{"compound": "BiZn2O2(PO4)", "space_group": "Pnma", "method": "r²SCAN", "energy above hull [meV/atom]": 11, "cohesive energy [eV/atom]": 4.46, "density [g/cm³]": 6.31, "formation energy with spin-orbit coupling [eV/atom]": -1.854}
{"compound": "Nb2Te3", "space_group": "C2/m", "system": "at a temperature of 600 K", "method": "r2SCAN+rVV10", "remark": "metallic, and in good metals electrons carry most of the heat; the lattice part leaves out scattering by electrons, so may be too high", "lattice thermal conductivity [W/(m K)]": 1.3, "isotopically pure lattice thermal conductivity [W/(m K)]": 1.3, "lattice thermal conductivity in 100 nm grains [W/(m K)]": 1.0, "lattice thermal diffusivity [mm²/s]": 0.76, "isochoric heat capacity [MJ/(m³ K)]": 1.65, "heat capacity weighted anharmonic linewidth percent of frequency": 3.4}
{"compound": "BaMg30NiO32", "space_group": "P4/mmm", "method": "r2SCAN+U", "mean Bader basin volume (Ba) [Å³]": 18.0, "mean Bader basin volume (Mg) [Å³]": 4.6, "mean Bader basin volume (Ni) [Å³]": 8.6, "mean Bader basin volume (O) [Å³]": 14.3}
{"compound": "Ag2Al2Te3S", "space_group": "C2", "method": "r2SCAN and r2SCAN+rVV10", "remark": "signs depend on the cell's orientation", "Pockels coefficient (r43) [pm/V]": -2.42, "Pockels coefficient (r63) [pm/V]": -2.20, "Pockels coefficient (r12) [pm/V]": 2.02, "Pockels coefficient (r32) [pm/V]": -1.99, "Pockels coefficient (r52) [pm/V]": -1.89, "Pockels coefficient (r41) [pm/V]": -1.77}
{"compound": "kalistrontite (K2Sr(SO4)2)", "method": "r²SCAN", "volume [Å³/atom]": 14}
{"compound": "HgZnS2", "space_group": "Pnma", "method": "r2SCAN+rVV10 shifted to the HSE06 gap", "calculated onset above band gap [eV]": 0.25, "onset of direct absorption at 10 per μm [eV]": 3.14, "direct absorption at 589 nm [per μm]": 1.4, "efficiency of an ideal solar cell 0.5 μm thick by direct absorption [%]": 18.0}
{"compound": "SrGa2Te4", "space_group": "I422", "system": "holes", "method": "HSE06 + SOC", "Seebeck coefficient at 300 K (doping 1e+18 per cm³) [μV/K]": 414, "Seebeck coefficient at 300 K (doping 1e+19 per cm³) [μV/K]": 225, "Seebeck coefficient at 300 K (doping 1e+20 per cm³) [μV/K]": 85, "Seebeck coefficient at 300 K (doping 1e+21 per cm³) [μV/K]": 44}
{"compound": "ν-SmBO3", "system": "O_i", "method": "r2SCAN with HSE06 band edges", "remark": "further charges may be stable; 4f levels left out", "transition level above valence band (0/-1) [eV]": 2.00, "transition level below conduction band (0/-1) [eV]": 4.97, "transition level above valence band (-1/-2) [eV]": 2.38, "transition level below conduction band (-1/-2) [eV]": 4.58}